wurtzite aluminum nitride; DFT-PBEsol; cell volume V (4 atoms): 41.81 Å³
VSiGe (No. 153); LAK; cell volume V: 123.4 Å³; number of formula units Z: 3
EuPdSn intermetallic (No. 62); DFT (r2SCAN); cell volume V (12 atoms): 284.2 Å³; volume per atom: 23.68 Å³
MoW₃ intermetallic (No. 225); EAM (force field); cell volume V: 254.3 Å³; number of atoms in the cell: 16
GeSeS2 (R-3); DFT (r2SCAN); cell volume V (hexagonal axes, 72 atoms): 2116 Å³; volume per atom: 29.39 Å³
TaSTe (P-6m2); DFT (LDA); cell volume V: 127.2 Å³; number of formula units Z: 2
calcium zirconium oxide (Ca₂ZrO₄) (No. 139); DFT (r2SCAN); cell volume V: 202.0 Å³; number of atoms in the cell: 14
YNiAl₂ intermetallic (No. 63); DFT-PBEsol; cell volume V (16 atoms): 277.7 Å³